Computed values

Q: What does r²SCAN give for orthorhombic Pt$_{2}$Cu$_{3}$Zn$_{3}$ (Pmmm, No. 47)?
A: The energy above hull is 8 meV/atom, the cohesive energy is 3.79 eV/atom, the states at Fermi level is 0.30 per eV per atom, the unenhanced Sommerfeld coefficient is 5.60 mJ/(mol K²), the density is 12.28 g/cm³ and the formation energy with spin-orbit coupling is -0.345 eV/atom.